Simulation summary

* InSbTe$_{3}$ [P3m1, no. 156]: DFT-LDA conventional cell volume (5 atoms) 153.7 Å³
* intermetallic Sc$_{3}$Co [P2$_{1}$2$_{1}$2$_{1}$, no. 19]: r2SCAN meta-GGA unit cell volume 322.4 Å³, number of atoms in the cell 16, volume per atom 20.15 Å³
* cobalt chloride (CoCl$_{2}$) [Fm$\bar{3}$m, no. 225]: optB88-vdW (remark: not the ground state) unit-cell volume 228.8 Å³, number of atoms in the cell 12
* SnVPt2Se8 [P2/m]: rVV10 cell volume V 277.6 Å³, number of formula units Z 1, volume per atom 23.13 Å³